Simulation summary

monoclinic Mg2HfZr3N6 (space group C2/m); r2SCAN; energy width ΔE of the transparent range above the lowest plasmon resonance: 0.00 eV; width of the energy window where the principal components of Re ε differ in sign: 0.00 eV; metric chroma (C*): 26; lightness index L*: 38; a* (+ red, − green): 18; CIE 1976 colour parameter b*: -19